Computed values

Task: estimate the DFT (r2SCAN) result for Ca3Ni6RuB2 in R-3m.
Answer: average QTAIM atomic volume of Ca 12.5 Å³, average QTAIM atomic volume of Ni 14.3 Å³, average QTAIM atomic volume of Ru 22.2 Å³ and average QTAIM atomic volume of B 8.1 Å³

Task: estimate the DFT (r2SCAN) result for KCrHfS4 in Pm.
Answer: average QTAIM atomic volume of K 21.6 Å³, average QTAIM atomic volume of Cr 9.9 Å³, average QTAIM atomic volume of Hf 12.0 Å³ and average QTAIM atomic volume of S 28.9 Å³

Q: What does DFT (r2SCAN) give for Cr3Mn3P2 in C2, no. 5?
A: The average QTAIM atomic volume of Cr is 12.5 Å³, the average QTAIM atomic volume of Mn is 11.5 Å³ and the average QTAIM atomic volume of P is 17.2 Å³.

Q: What does DFT (r2SCAN) give for Pt2Sc2O7 in Fd-3m, no. 227?
A: The average QTAIM atomic volume of Pt is 12.8 Å³, the average QTAIM atomic volume of Sc is 8.5 Å³ and the average QTAIM atomic volume of O is 11.0 Å³.

Task: estimate the DFT (r2SCAN) result for NaH4F5 in I4_1/a, no. 88.
Answer: average QTAIM atomic volume of Na 8.6 Å³, average QTAIM atomic volume of H 0.9 Å³ and average QTAIM atomic volume of F 17.0 Å³

Task: estimate the DFT (r2SCAN) result for Ca3LaRhO6 in R-3c, no. 167.
Answer: average QTAIM atomic volume of Ca 11.8 Å³, average QTAIM atomic volume of La 18.4 Å³, average QTAIM atomic volume of Rh 11.2 Å³ and average QTAIM atomic volume of O 13.5 Å³

Q: What does DFT (r2SCAN) give for Co2NiGe2 in Pmma, no. 51?
A: The average QTAIM atomic volume of Co is 10.8 Å³, the average QTAIM atomic volume of Ni is 11.4 Å³ and the average QTAIM atomic volume of Ge is 14.2 Å³.

Task: estimate the DFT (r2SCAN) result for AuInP2 in C2/m, no. 12.
Answer: average QTAIM atomic volume of Au 22.8 Å³, average QTAIM atomic volume of In 20.0 Å³ and average QTAIM atomic volume of P 19.7 Å³

Task: estimate the DFT (r2SCAN) result for Mg4Se3S in Pm-3m, no. 221.
Answer: average QTAIM atomic volume of Mg 6.0 Å³, average QTAIM atomic volume of Se 34.1 Å³ and average QTAIM atomic volume of S 32.1 Å³

Q: What does DFT (r2SCAN) give for RbHoO2 in R-3m?
A: The average QTAIM atomic volume of Rb is 22.6 Å³, the average QTAIM atomic volume of Ho is 13.5 Å³ and the average QTAIM atomic volume of O is 15.6 Å³.

Q: What does DFT (r2SCAN) give for Lu2CoGa8 in P4/mmm, no. 123?
A: The average QTAIM atomic volume of Lu is 14.3 Å³, the average QTAIM atomic volume of Co is 13.8 Å³ and the average QTAIM atomic volume of Ga is 18.0 Å³.

Q: What does DFT (r2SCAN) give for K2SiN2 in Ibam?
A: The average QTAIM atomic volume of K is 19.1 Å³, the average QTAIM atomic volume of Si is 3.5 Å³ and the average QTAIM atomic volume of N is 20.3 Å³.

Task: estimate the DFT (r2SCAN) result for YMg2AgAu4 in R-3m, no. 166.
Answer: average QTAIM atomic volume of Y 15.1 Å³, average QTAIM atomic volume of Mg 6.1 Å³, average QTAIM atomic volume of Ag 17.3 Å³ and average QTAIM atomic volume of Au 27.7 Å³

Task: estimate the r²SCAN+rVV10 result for Cs2CaAt2Cl2 in I4/mmm.
Answer: average QTAIM atomic volume of Cs 38.8 Å³, average QTAIM atomic volume of Ca 13.7 Å³, average QTAIM atomic volume of At 63.2 Å³ and average QTAIM atomic volume of Cl 33.3 Å³

Task: estimate the r²SCAN+U result for cubic perovskite AgNiF3.
Answer: average QTAIM atomic volume of Ag 18.6 Å³, average QTAIM atomic volume of Ni 8.1 Å³ and average QTAIM atomic volume of F 11.6 Å³

Q: What does DFT (r2SCAN) give for cobalt triphosphide skutterudite?
A: The average QTAIM atomic volume of Co is 10.3 Å³ and the average QTAIM atomic volume of P is 15.5 Å³.